Computed values

monoclinic lithium chromium neptunium sulfide Li3Cr2NpS6 [No. 12] was studied in r2SCAN meta-GGA, where its mean atomic volume equals 17.6 Å³ per atom.
Within r2SCAN meta-GGA, tetragonal MnRhIr2 intermetallic [No. 139] is found to have a shortest Ir–Ir distance of 2.69 angstrom and a Mn–Rh nearest-neighbor distance of 2.69 angstrom.